Computed values

PBEsol predicts that AgKO4Y2 in #12 has a unit cell volume of 237.2 Å³ and a number of atoms in the cell of 16. PET-OMat-S (machine-learned potential) predicts that Li2Sn5 in #127 has a volume of the unit cell of 335.8 Å³, a number of atoms in the cell of 14 and a volume per atom of 23.99 Å³. SevenNet-l3i5 (machine-learned potential) gives HgMnZn3Zr in #160 a cell volume (hexagonal axes) of 311.9 Å³ and a number of atoms in the cell of 18. r²SCAN+rVV10 gives O4SnZr in #15 a cell volume V (24 atoms) of 273.1 Å³. r²SCAN predicts that Ni7Sn in #187 (remark: doubtful) has a unit cell volume (Z = 1) of 93.05 Å³. r²SCAN predicts that AsBePSn in #24 has a cell volume (16 atoms) of 336.5 Å³ and a volume per atom of 21.03 Å³. r²SCAN predicts that Mg4NbRh4Ti in #65 has a volume of the unit cell of 328.0 Å³ and a number of atoms in the cell of 20. PBEsol predicts that AlGa3P3Sb in #25 has a volume of the unit cell of 176.8 Å³ and a number of formula units Z of 1. PBE gives NiRe4Zr9 in #194 a unit-cell volume (Z = 2) of 555.8 Å³. PBEsol gives copper gallium selenide (CuGaSe2) in #84 a unit cell volume of 208.8 Å³ and a number of atoms in the cell of 8. r²SCAN gives NaMo2O6 in Fm-3m a cell volume V (36 atoms) of 447.1 Å³. r²SCAN gives TaNi3Al2 in P-3m1 a unit cell volume (Z = 1) of 76.32 Å³. r²SCAN gives Hg3Mg2Se4Te in #44 a cell volume of 590.2 Å³ and a number of formula units Z of 2. rev-vdW-DF2 gives SnGeSTe in Pmn21 a cell volume of 212.5 Å³, a number of formula units Z of 2 and a volume per atom of 26.56 Å³. r²SCAN, at 300 K with vibrations gives scheelite-type lead(II) tungstate a volume of the conventional unit cell (24 atoms) of 367.7 Å³. HSE06 predicts that Ag2As4LiNaRa2 in #21 has a cell volume (20 atoms) of 491.4 Å³ and a volume per atom of 24.57 Å³. r²SCAN predicts that MgPb2S4Sn in #12 has a unit cell volume (16 atoms) of 383.6 Å³. r²SCAN+rVV10 gives Sb3SrTh5 in #139 a volume of the unit cell (Z = 4) of 1122 Å³ and a volume per atom of 31.17 Å³. MACE-MPA-0 (machine-learned potential) gives BaPdZn3 in #221 a unit cell volume of 123.1 Å³ and a number of atoms in the cell of 5. r²SCAN predicts that Sc4Ga3N7 in C2/m has a unit cell volume (Z = 2) of 296.3 Å³. PBEsol predicts that AlGa3N2As2 in P3m1 has a volume of the conventional unit cell of 132.8 Å³ and a number of atoms in the cell of 8. r²SCAN predicts that arsenopyrite iron sulfarsenide has a unit cell volume (12 atoms) of 170.5 Å³ and a volume per atom of 14.21 Å³. PET-OMAD-S (machine-learned potential) predicts that AlCd2 in #65 has a volume of the conventional unit cell (Z = 4) of 237.8 Å³ and a volume per atom of 19.81 Å³. r²SCAN+D3(BJ) gives Ti2Br5I in Amm2 a cell volume (16 atoms) of 474.8 Å³.